Computed values

r2SCAN meta-GGA predicts that carbon substituted for arsenic at the interface of In0.5Al0.5As grown on In0.5Ga0.5As(001) (at a coverage of 1.44 × 10¹⁴ atoms cm⁻²) has an energy for As-site substitution in the In0.5Ga0.5As interior with respect to the main interfacial site of 0.20 eV, an energy at the As site in the seventh atomic layer of In0.5Ga0.5As relative to the main interface site of 0.21 eV, an E(As site, In0.5Ga0.5As atomic layer 3) − E(main interface site) of 0.25 eV, an energy change on moving the impurity from the main interface site to the As site in the first atomic layer of In0.5Ga0.5As of 0.12 eV, a ΔE (substituting for As in In0.5Al0.5As atomic layer 2, relative to the main interface site) of 0.00 eV and an energy for As-site substitution in the In0.5Al0.5As interior with respect to the main interfacial site of 0.06 eV.
r2SCAN meta-GGA predicts that the N_O–Zn_Ga pair in beta-gallia (C2/m, monoclinic) has an energy of the lowest-lying structure found with net charge -2 and pair distance 3.64 Å, referenced to the closest pair of -0.31 eV.